Computed values

lithium magnesium alanate (LiMgAl3H12) (P2₁/c, no. 14) by DFT-r2SCAN => vibrational entropy (50 K) 17 J/(mol K), vibrational entropy (100 K) 56 J/(mol K), vibrational entropy (200 K) 139 J/(mol K), vibrational entropy (298 K) 214 J/(mol K), vibrational entropy (600 K) 394 J/(mol K), vibrational entropy (1000 K) 566 J/(mol K)
Y₂RhSi₂ (C2/m, no. 12) by DFT-r2SCAN => vibrational entropy (50 K) 10.0 J/(mol K), vibrational entropy (100 K) 42.5 J/(mol K), vibrational entropy (200 K) 103.5 J/(mol K), vibrational entropy (298 K) 147.5 J/(mol K), vibrational entropy (600 K) 230.5 J/(mol K), vibrational entropy (1000 K) 293.5 J/(mol K)
NiCo2SiO4 (Cm) by r²SCAN+U => vibrational entropy (50 K) 12.0 J/(mol K), vibrational entropy (100 K) 44.0 J/(mol K), vibrational entropy (200 K) 108.8 J/(mol K), vibrational entropy (298 K) 163.2 J/(mol K), vibrational entropy (600 K) 280.0 J/(mol K), vibrational entropy (1000 K) 376.0 J/(mol K)
Cu2ZnSnS4 (I-4) by DFT-r2SCAN => vibrational entropy (50 K) 30.4 J/(mol K), vibrational entropy (100 K) 87.2 J/(mol K), vibrational entropy (200 K) 184.0 J/(mol K), vibrational entropy (298 K) 253.6 J/(mol K), vibrational entropy (600 K) 386.4 J/(mol K), vibrational entropy (1000 K) 486.4 J/(mol K)